Calculated properties

| crystal | symmetry | functional | result |
|---|---|---|---|
| BaAuH3 | R3m | SG4 | conventional cell volume (hexagonal axes, 15 atoms) 226.4 Å³ |
| Co3Lu | R-3m | BEEF-vdW | conventional cell volume (hexagonal axes, 36 atoms) 516.2 Å³ |
| CoRbO6Br | P312 | MACE-MPA-0 (machine-learned potential) | conventional cell volume (9 atoms) 132.7 Å³; volume per atom 14.74 Å³ |
| GdOCl | P4/nmm | r²SCAN+rVV10 | conventional cell volume 103.0 Å³; number of formula units Z 2 |
| α-Al | - | revPBE+D3(BJ) | conventional cell volume (4 atoms) 60.28 Å³ |
| K2Pb2O3 | I213 | r²SCAN+rVV10 | conventional cell volume (28 atoms) 581.6 Å³ |
| zinc-blende AlP | - | GGA-PBEsol | conventional cell volume 163.8 Å³; number of atoms in the cell 8 |
| AlGaIn2O6 | Cm | SevenNet-0 (machine-learned potential) | conventional cell volume 246.5 Å³; number of formula units Z 2 |